First-principles data

orthorhombic SnSi₇C₈ in Fmm2, no. 42, In_Si defect (site 1 of 3), on 1 of 14 sublattice sites; HLE16 (remark: doubtful: the moment doesn't fit the electron count, so bands are partly filled on this k-mesh); net spin moment of the cell: 0.719 μB; largest spin moment on one atom: 0.206 μB
rhombohedral GeI₂ in R-3m, no. 166, Te_I defect (site 2 of 3), dopant: Te, 16.7%; r2SCAN+rVV10 (remark: doubtful); net spin moment of the cell: 0.469 μB; largest spin moment on one atom: 0.119 μB
tetragonal GaPSe₄ in P-42c, no. 112, Sn_Ga defect, on 1 of 4 sublattice sites; r2SCAN+D3(BJ); net spin moment of the cell: 1 μB; largest spin moment on one atom: 0.153 μB
tetragonal MnFe₉CoPt in P4mm, no. 99, Ag_Fe defect (site 2 of 6), on 1 of 18 sublattice sites; DFT (r2SCAN) (remark: doubtful); net spin moment of the cell: 59.85 μB
tetragonal CuInTe₂ in I-42d, no. 122, Mn_In defect, dopant: Mn, 25%; DFT-PBEsol; net spin moment of the cell: 4 μB; largest spin moment on one atom: 3.987 μB
trigonal FrMnO₆At in P312, no. 149, neutral Mnᵢ defect, 27 atoms per supercell; r2SCAN+rVV10 (remark: not the ground state); net spin moment of the cell: 12.07 μB; largest spin moment on one atom: 4.772 μB
monoclinic SnGe₅Si₈ in Cm, no. 8, neutral V_Si defect (site 4 of 8), 42 atoms per supercell; TM (remark: doubtful: the moment doesn't fit the electron count, so bands are partly filled on this k-mesh); net spin moment of the cell: 0.513 μB; largest spin moment on one atom: 0.131 μB
trigonal NaSrLaF₆ in P3, no. 143, O_F defect (next to 8 F, 1 La, 1 Na and 2 Sr), dopant: O, 16.7%; DFT (r2SCAN); net spin moment of the cell: 1 μB; largest spin moment on one atom: 0.909 μB
rhombohedral Mg₅Ni₃O₈ in R-3m, no. 166, neutral V_O defect (next to 4 Mg and 2 Ni), 32 atoms per supercell; DFT-PBEsol; net spin moment of the cell: 10.09 μB; largest spin moment on one atom: 1.525 μB
monoclinic MgMnO₂ in P2₁/m, no. 11, neutral Mn_Mg defect (site 2 of 2), 32 atoms per supercell; r2SCAN+rVV10; net spin moment of the cell: 5 μB; largest spin moment on one atom: 4.469 μB
rhombohedral MgCd₃Zn₂O₆ in R3, no. 146, neutral V_Cd defect, 24 atoms per supercell; DFT (LDA); net spin moment of the cell: 1.977 μB; largest spin moment on one atom: 0.358 μB
cubic CrCo₃ in Pm-3m, no. 221, W_Cr defect, on 1 of 8 sublattice sites; DFT (r2SCAN) (remark: doubtful); net spin moment of the cell: 33.49 μB
rhombohedral SnGeSeTe in R3m, no. 160, neutral Te_Sn defect, 28 atoms per supercell; DFT (LDA) (remark: doubtful); net spin moment of the cell: 0.000 μB; largest spin moment on one atom: 0.000 μB
rhombohedral Al₇As₆Sb in R3m, no. 160, neutral Asᵢ defect, 42 atoms per supercell; AM05 (remark: doubtful: the moment doesn't fit the electron count, so bands are partly filled on this k-mesh); net spin moment of the cell: 0.875 μB; largest spin moment on one atom: 0.438 μB
monoclinic HfCl₂Br₂ in P2/c, no. 13, substitutional vanadium on the Hf site, on 1 of 6 sublattice sites; r2SCAN+rVV10; net spin moment of the cell: 1 μB; largest spin moment on one atom: 1.072 μB
monoclinic RbFeSe₂ in C2/c, no. 15, Cl_Se defect, on 1 of 16 sublattice sites; DFT-PBEsol (remark: doubtful); net spin moment of the cell: 0.104 μB; largest spin moment on one atom: 2.740 μB